Calculated properties

| Crystal | Space group | Theory | Result |
|---|---|---|---|
| Al$_{4}$Co$_{25}$ | I-43m | r2SCAN | energy above hull (E$_{hull}$) 79 meV atom⁻¹; cohesive energy E$_{c}$ 4.64 eV/atom; density of states at the Fermi level 0.94 per eV per atom; bare linear specific-heat coefficient γ$_{b}$ 64.1 mJ/(mol K²); ρ 8.10 g/cm³ |
| Al$_{3}$Zn$_{5}$ | R-3m | r2SCAN | energy above hull (E$_{hull}$) 33 meV atom⁻¹; cohesive energy E$_{c}$ 2.23 eV/atom; density of states at the Fermi level 0.28 per eV per atom; bare linear specific-heat coefficient γ$_{b}$ 5.36 mJ/(mol K²); ρ 5.60 g/cm³ |
| RuMgScY | P4mm | r2SCAN | energy above hull (E$_{hull}$) 16 meV atom⁻¹; cohesive energy E$_{c}$ 4.38 eV/atom; density of states at the Fermi level 0.53 per eV per atom; bare linear specific-heat coefficient γ$_{b}$ 5.00 mJ/(mol K²); ρ 4.86 g/cm³ |
| RhLaP | I4$_{1}$md | r2SCAN | energy above hull (E$_{hull}$) 0.0 meV atom⁻¹; cohesive energy E$_{c}$ 5.65 eV/atom; density of states at the Fermi level 0.50 per eV per atom; bare linear specific-heat coefficient γ$_{b}$ 3.54 mJ/(mol K²); ρ 7.35 g/cm³ |
| CoTbC | P4$_{2}$/mmc | r2SCAN | energy above hull (E$_{hull}$) 0.0 meV atom⁻¹; density of states at the Fermi level 0.23 per eV per atom; bare linear specific-heat coefficient γ$_{b}$ 1.62 mJ/(mol K²); ρ 8.28 g/cm³; net magnetisation without the 4f contribution 0.00 μB per formula unit |
| AgAuTe2 | P4/mmm | r2SCAN | energy above hull (E$_{hull}$) 79 meV atom⁻¹; cohesive energy E$_{c}$ 2.73 eV/atom; density of states at the Fermi level 0.49 per eV per atom; bare linear specific-heat coefficient γ$_{b}$ 4.60 mJ/(mol K²); ρ 9.57 g/cm³; heat of formation with spin-orbit effects included -0.017 eV/atom |
| Er2NiAs2 (erbium nickel arsenide) | P63/mmc | r2SCAN | energy above hull (E$_{hull}$) 27 meV atom⁻¹; density of states at the Fermi level 0.22 per eV per atom; bare linear specific-heat coefficient γ$_{b}$ 2.55 mJ/(mol K²); ρ 9.05 g/cm³ |
| AlZn$_{2}$SrSi | Imm2 | r2SCAN | energy above hull (E$_{hull}$) 0.0 meV atom⁻¹; cohesive energy E$_{c}$ 2.96 eV/atom; density of states at the Fermi level 0.22 per eV per atom; bare linear specific-heat coefficient γ$_{b}$ 2.60 mJ/(mol K²); ρ 4.65 g/cm³ |
| Ga$_{4}$Cu$_{3}$Mg$_{2}$ | Fmmm | r2SCAN | energy above hull (E$_{hull}$) 41 meV atom⁻¹; cohesive energy E$_{c}$ 3.09 eV/atom; density of states at the Fermi level 0.35 per eV per atom; bare linear specific-heat coefficient γ$_{b}$ 7.38 mJ/(mol K²); ρ 6.22 g/cm³ |
| Sc2PdAl6 | P-3m1 | r2SCAN | energy above hull (E$_{hull}$) 94 meV atom⁻¹; cohesive energy E$_{c}$ 4.26 eV/atom; density of states at the Fermi level 0.46 per eV per atom; bare linear specific-heat coefficient γ$_{b}$ 9.72 mJ/(mol K²); ρ 3.76 g/cm³ |
| Os$_{2}$YSi$_{2}$ | I4/mmm | r2SCAN | energy above hull (E$_{hull}$) 0.0 meV atom⁻¹; cohesive energy E$_{c}$ 6.72 eV/atom; density of states at the Fermi level 0.52 per eV per atom; bare linear specific-heat coefficient γ$_{b}$ 6.10 mJ/(mol K²); ρ 10.46 g/cm³; heat of formation with spin-orbit effects included -0.770 eV/atom |
| CrTeS | P3m1 | r²SCAN+rVV10 | energy above hull (E$_{hull}$) 114 meV atom⁻¹; cohesive energy E$_{c}$ 3.71 eV/atom; density of states at the Fermi level 0.36 per eV per atom; bare linear specific-heat coefficient γ$_{b}$ 2.55 mJ/(mol K²); ρ 5.32 g/cm³; heat of formation with spin-orbit effects included -0.602 eV/atom |
| Sn$_{3}$Cu$_{2}$La$_{3}$ | Cmcm | r2SCAN | energy above hull (E$_{hull}$) 49 meV atom⁻¹; cohesive energy E$_{c}$ 4.35 eV/atom; density of states at the Fermi level 0.48 per eV per atom; bare linear specific-heat coefficient γ$_{b}$ 9.04 mJ/(mol K²); ρ 7.18 g/cm³; heat of formation with spin-orbit effects included -0.684 eV/atom |
| ZrNpCsTe$_{5}$ | Pmma | r²SCAN+rVV10 | energy above hull (E$_{hull}$) 18 meV atom⁻¹; cohesive energy E$_{c}$ 4.15 eV/atom; density of states at the Fermi level 0.43 per eV per atom; bare linear specific-heat coefficient γ$_{b}$ 8.08 mJ/(mol K²); ρ 6.47 g/cm³; heat of formation with spin-orbit effects included -1.110 eV/atom |
| Cu$_{3}$Pt$_{4}$W | I4/mmm | r2SCAN | energy above hull (E$_{hull}$) 40 meV atom⁻¹; cohesive energy E$_{c}$ 5.50 eV/atom; density of states at the Fermi level 0.39 per eV per atom; bare linear specific-heat coefficient γ$_{b}$ 7.36 mJ/(mol K²); ρ 17.11 g/cm³; heat of formation with spin-orbit effects included -0.189 eV/atom |
| AlZnHf$_{2}$ | Amm2 | r2SCAN | energy above hull (E$_{hull}$) 31 meV atom⁻¹; cohesive energy E$_{c}$ 4.79 eV/atom; density of states at the Fermi level 0.59 per eV per atom; bare linear specific-heat coefficient γ$_{b}$ 5.56 mJ/(mol K²); ρ 10.09 g/cm³; heat of formation with spin-orbit effects included -0.343 eV/atom |
| CuPt$_{4}$Y$_{2}$Sb$_{3}$ | P-4m2 | r2SCAN | energy above hull (E$_{hull}$) 182 meV atom⁻¹; cohesive energy E$_{c}$ 5.03 eV/atom; density of states at the Fermi level 0.45 per eV per atom; bare linear specific-heat coefficient γ$_{b}$ 10.6 mJ/(mol K²); ρ 11.12 g/cm³; heat of formation with spin-orbit effects included -0.750 eV/atom |
| Al$_{9}$Sr$_{2}$Ba | R-3m | r2SCAN | energy above hull (E$_{hull}$) 52 meV atom⁻¹; cohesive energy E$_{c}$ 3.39 eV/atom; density of states at the Fermi level 0.46 per eV per atom; bare linear specific-heat coefficient γ$_{b}$ 13.0 mJ/(mol K²); ρ 3.41 g/cm³ |
| Zn$_{2}$Pd$_{6}$Fe | P4$_{2}$/mnm | r2SCAN | energy above hull (E$_{hull}$) 6 meV atom⁻¹; cohesive energy E$_{c}$ 3.95 eV/atom; density of states at the Fermi level 0.37 per eV per atom; bare linear specific-heat coefficient γ$_{b}$ 7.74 mJ/(mol K²); ρ 10.64 g/cm³ |
| La4RhPtAu2 | P2/m | r2SCAN | energy above hull (E$_{hull}$) 37 meV atom⁻¹; cohesive energy E$_{c}$ 5.15 eV/atom; density of states at the Fermi level 0.54 per eV per atom; bare linear specific-heat coefficient γ$_{b}$ 10.24 mJ/(mol K²); ρ 9.20 g/cm³; heat of formation with spin-orbit effects included -0.922 eV/atom |
| Ba6IrP | P-31m | r²SCAN+rVV10 | energy above hull (E$_{hull}$) 107 meV atom⁻¹; cohesive energy E$_{c}$ 3.47 eV/atom; density of states at the Fermi level 0.74 per eV per atom; bare linear specific-heat coefficient γ$_{b}$ 13.84 mJ/(mol K²); ρ 4.12 g/cm³; heat of formation with spin-orbit effects included -0.392 eV/atom |
| CrCe$_{2}$N$_{3}$ | Immm | r2SCAN | energy above hull (E$_{hull}$) 0.0 meV atom⁻¹; cohesive energy E$_{c}$ 5.78 eV/atom; density of states at the Fermi level 0.38 per eV per atom; bare linear specific-heat coefficient γ$_{b}$ 5.34 mJ/(mol K²); ρ 7.59 g/cm³ |
| LaCu4As2 | P42/mnm | r2SCAN | energy above hull (E$_{hull}$) 85 meV atom⁻¹; cohesive energy E$_{c}$ 4.09 eV/atom; density of states at the Fermi level 0.27 per eV per atom; bare linear specific-heat coefficient γ$_{b}$ 4.48 mJ/(mol K²); ρ 7.86 g/cm³ |
| PdSrSi | P-6m2 | r2SCAN | energy above hull (E$_{hull}$) 104 meV atom⁻¹; cohesive energy E$_{c}$ 4.22 eV/atom; density of states at the Fermi level 0.76 per eV per atom; bare linear specific-heat coefficient γ$_{b}$ 5.34 mJ/(mol K²); ρ 5.22 g/cm³ |
| YMoSi | Pnma | r2SCAN | energy above hull (E$_{hull}$) 45 meV atom⁻¹; cohesive energy E$_{c}$ 5.36 eV/atom; density of states at the Fermi level 0.52 per eV per atom; bare linear specific-heat coefficient γ$_{b}$ 3.72 mJ/(mol K²); ρ 6.15 g/cm³ |
| Sc10Ga3As3 | P-62m | r2SCAN | energy above hull (E$_{hull}$) 0.0 meV atom⁻¹; cohesive energy E$_{c}$ 4.53 eV/atom; density of states at the Fermi level 0.45 per eV per atom; bare linear specific-heat coefficient γ$_{b}$ 17.0 mJ/(mol K²); ρ 4.56 g/cm³ |
| RhCo$_{3}$Zr$_{4}$ | R-3m | r2SCAN | energy above hull (E$_{hull}$) 18 meV atom⁻¹; cohesive energy E$_{c}$ 5.74 eV/atom; density of states at the Fermi level 0.59 per eV per atom; bare linear specific-heat coefficient γ$_{b}$ 11.12 mJ/(mol K²); ρ 7.92 g/cm³ |
| ZnIr$_{2}$Y$_{2}$ | C2/c | r2SCAN | energy above hull (E$_{hull}$) 23 meV atom⁻¹; cohesive energy E$_{c}$ 5.61 eV/atom; density of states at the Fermi level 0.38 per eV per atom; bare linear specific-heat coefficient γ$_{b}$ 4.45 mJ/(mol K²); ρ 10.32 g/cm³; heat of formation with spin-orbit effects included -0.808 eV/atom |
| Ni4CuSb | C2/m | r2SCAN | energy above hull (E$_{hull}$) 81 meV atom⁻¹; cohesive energy E$_{c}$ 4.18 eV/atom; density of states at the Fermi level 0.63 per eV per atom; bare linear specific-heat coefficient γ$_{b}$ 8.88 mJ/(mol K²); ρ 9.65 g/cm³; heat of formation with spin-orbit effects included -0.002 eV/atom |
| Ga$_{8}$Pd$_{2}$Rh | C2/m | r2SCAN | energy above hull (E$_{hull}$) 60 meV atom⁻¹; cohesive energy E$_{c}$ 3.66 eV/atom; density of states at the Fermi level 0.32 per eV per atom; bare linear specific-heat coefficient γ$_{b}$ 8.2 mJ/(mol K²); ρ 8.11 g/cm³ |
| AuNiSe$_{4}$ | P2/m | r2SCAN | energy above hull (E$_{hull}$) 11 meV atom⁻¹; cohesive energy E$_{c}$ 3.23 eV/atom; density of states at the Fermi level 0.23 per eV per atom; bare linear specific-heat coefficient γ$_{b}$ 3.30 mJ/(mol K²); ρ 7.34 g/cm³; heat of formation with spin-orbit effects included -0.200 eV/atom |
| SnRh$_{6}$Nb | P4/mmm | r2SCAN | energy above hull (E$_{hull}$) 0.0 meV atom⁻¹; cohesive energy E$_{c}$ 5.75 eV/atom; density of states at the Fermi level 0.54 per eV per atom; bare linear specific-heat coefficient γ$_{b}$ 10.08 mJ/(mol K²); ρ 11.64 g/cm³; heat of formation with spin-orbit effects included -0.451 eV/atom |